Computed values

orthorhombic Ni4Bi2S in No. 63 by r²SCAN+rVV10 (remark: the magnetic order is undecided) => largest local moment 0.39 μB, saturation magnetization 0.00 T, magnitude of the spin polarisation P at the Fermi energy 0.00 %, energetic preference for ferromagnetism over the lowest-lying alternative ordering -4 meV per magnetic atom
La6Sn3O2 in I4/mmm by PBEsol with spin–orbit coupling => resistivity ρa at T = 300 K 57 μΩ cm, resistivity parallel to c at 300 K 300 μΩ cm
Ti-Zr-Si-O glass (cation ratio Ti:Zr:Si = 50:36:14) by r²SCAN+rVV10 (remark: a learned potential made the glass) => amorphous limit of thermal conductivity (Cahill–Pohl) at 300 K 1.1 W m-1 K-1, high-temperature k_min from the Cahill model 1.3 W m-1 K-1, speed of sound (longitudinal) 6.19 km/s, shear sound velocity 3.25 km/s
YAG (yttrium aluminum garnet), Al self-interstitial by DD-RSH-CAM (remark: further charges may be stable) => zero-phonon line energy E_ZPL for capture of a hole by the defect with charge +2 6.50 eV, lattice relaxation energy for hole capture by the +2 charge state 2.37 eV, mean phonon energy of the q → q + 1 hole-capture transition with q = +2 59 meV, Huang–Rhys factor (lower bound) for hole capture in the +2 charge state 40.3, classical barrier for nonradiative hole capture in charge state +2 1.80 eV, peak photon energy emitted if hole capture by the +2 charge state is radiative 4.13 eV
K2TlGaF6 in R-3 by r²SCAN shifted to the HSE06 gap => refractive index in the long-wavelength limit 1.55, ε∞ 2.39, RI at 589 nm 1.57, zero-frequency electronic birefringence Δn(0) 0.002, birefringence value (Δn) at λ = 589 nm 0.001, constringence 43
orthorhombic ScGaAlN3 in No. 44 by PBEsol => cell volume per atom 10 Å3/atom
tetragonal Al7PSb6 in No. 119 by OFR2 => conduction-band effective mass 0.24 m0
trigonal Bi2Sn2Te5 in No. 164, 300 K by r²SCAN+rVV10 => median speed of heat-carrying phonons along the highest-κ direction 0.91 km/s, median relaxation time of heat-carrying phonons along the highest-κ direction 11 ps
HoPdIn in P-62m by r2SCAN => EFG Vzz (In) -6.11 ×10²¹ V/m², (Vxx − Vyy)/Vzz at the In site 0.52, In quadrupolar coupling constant CQ (absolute value) 114 MHz, frequency of the uppermost In NQR line 18.6 MHz
cubic Y3Tl in No. 221, (100) facet by RPBE => N adsorption energy (RPBE) -3.49 eV
triclinic La4CuMn3O12 in No. 2 by r²SCAN+U => mean Bader charge on lanthanum atoms 2.16 e, mean Bader charge on copper atoms 1.20 e, mean Bader charge on manganese atoms 1.86 e, mean Bader charge on oxygen atoms -1.28 e
tetragonal Ca2Pt3AuZn4 in No. 115 by r2SCAN => DOS(EF) 0.33 per eV per atom